{"formula": "B1 LaP", "xc": "r2SCAN+rVV10", "interband ε2 (3 eV)": 7.4, "interband ε2 (5 eV)": 6.7}
{"formula": "La5Pt2Bi", "sg": "I4/mcm, #140", "xc": "r²SCAN", "plasma frequency [eV]": 2.14, "rms Fermi velocity [×10⁵ m/s]": 2.54, "resistivity times mean free path [×10⁻¹⁶ Ω m²]": 30.0, "lowest plasma frequency [eV]": 1.72, "highest plasma frequency [eV]": 2.32, "resistivity times mean free path along best axis [×10⁻¹⁶ Ω m²]": 26.6}
{"formula": "Ca2MgBiN", "sg": "P4/mmm", "case": "holes", "xc": "r2SCAN + SOC", "remark": "The undoped crystal's own electrons and holes change the coefficient by 10 μV/K or more up to 10²⁰ per cm³ at 300 K, up to 10²⁰ at 600 K and up to 10²⁰ at 900 K, and the second set's often at heavier doping and lower temperature too. Those values hang on the overlap, and on giving electrons and holes the same relaxation time. r2SCAN can close a real gap. HSE06 gives these bands no gap", "Seebeck coefficient at 600 K (doping 1e+18 per cm³) [μV/K]": 11, "Seebeck coefficient at 600 K (doping 1e+19 per cm³) [μV/K]": 22, "Seebeck coefficient at 600 K (doping 1e+20 per cm³) [μV/K]": 67, "Seebeck coefficient at 600 K (doping 1e+21 per cm³) [μV/K]": 37}
{"formula": "YRuIn", "sg": "P-62m, #189", "xc": "r²SCAN", "bulk modulus [GPa]": 108}
{"formula": "ZrTiGe", "sg": "P4/nmm", "xc": "GGA-PBEsol", "remark": "without LO-TO splitting", "top optical phonon [cm-1]": 326}
{"formula": "HfTi2C2", "sg": "R-3m, #166", "case": "(0001) slab, top layer Ti, then C", "xc": "r²SCAN", "tensile surface stress averaged over directions [N/m]": -0.9}
{"formula": "InHBr", "sg": "C2/m, #12", "case": "(010) slab, film thickness 13.1 Å", "xc": "HSE", "computed band gap [eV]": 2.83}
{"formula": "Hf2ZnSb3", "sg": "P-4m2, #115", "xc": "r²SCAN", "states at the Fermi level per eV per atom of its element (Hf 5d)": 0.80, "states at the Fermi level per eV per atom of its element (Zn 3d)": 0.014, "states at the Fermi level per eV per atom of its element (Sb 5s)": 0.010, "states at the Fermi level per eV per atom of its element (Sb 5p)": 0.22}
{"formula": "Ba2La3Te6", "sg": "C2/m, #12", "xc": "r2SCAN+rVV10", "remark": "metallic, and in good metals electrons carry most of the heat", "bulk over shear modulus": 1.83, "longitudinal sound speed [km/s]": 3.31, "transverse sound speed [km/s]": 1.86, "mean sound speed [km/s]": 2.07, "Debye temperature [K]": 179, "minimum lattice thermal conductivity [W/(m K)]": 0.33}
{"formula": "C13H14Cl2CoN2", "sg": "Imm2, #44", "xc": "r2SCAN+rVV10", "mean Bader charge (N) [e]": -1.21, "mean Bader charge (H) [e]": 0.16, "mean Bader charge (Co) [e]": 1.17, "mean Bader charge (C) [e]": 0.03, "mean Bader charge (Cl) [e]": -0.69}
{"formula": "rock-salt thorium monophosphide (100) on α-Al(100)", "xc": "r2SCAN+rVV10", "work of separation [J/m²]": 1.46, "shortest distance across [Å]": 2.43, "contact potential [eV]": -1.42}
{"formula": "CsSn3Br7", "sg": "C2/m, #12", "xc": "r2SCAN+rVV10 shifted to the HSE06 gap", "refractive index at 589 nm (at 30° from c)": 2.42, "refractive index at 589 nm (at 43° from a)": 2.57, "refractive index at 589 nm (along b)": 2.75}